Calculated properties

Meep, on r²SCAN gives gallium aluminum oxide (GaAlO2) (space group R-3m, rhombohedral) an ER of the wire-grid polarizer (WGP) at 248 nm of 9.2 dB and a wire-grid transmittance T at λ = 248 nm of 45 %. Meep, on r²SCAN predicts that PdSn (space group P63/mmc) has an ER of the wire-grid polarizer (WGP) at 248 nm of 21.2 dB and a wire-grid transmittance T at λ = 248 nm of 44 %. Meep, on r²SCAN+U gives ErCu6O8Cl (space group Fm-3m, cubic) an ER of the wire-grid polarizer (WGP) at 248 nm of 7.1 dB and a wire-grid transmittance T at λ = 248 nm of 58 %. Meep, on r²SCAN with the gap of HSE06 gives calcium lanthanum silver selenide (CaLaAgSe3) (space group Pnma, orthorhombic) an ER of the wire-grid polarizer (WGP) at 248 nm of 52.2 dB and a wire-grid transmittance T at λ = 248 nm of 41 %. Meep, on r²SCAN gives PtCu6 intermetallic (space group R-3m, rhombohedral) an ER of the wire-grid polarizer (WGP) at 248 nm of 18.8 dB and a wire-grid transmittance T at λ = 248 nm of 42 %. Meep, on r²SCAN with the gap of HSE06 gives TiSn2O4 (space group P42/mbc) (gap: HSE06, wavelength: 248, period: 100, width: 30, height: 150) an ER of the wire-grid polarizer (WGP) at 248 nm of 29.8 dB and a wire-grid transmittance T at λ = 248 nm of 46 %.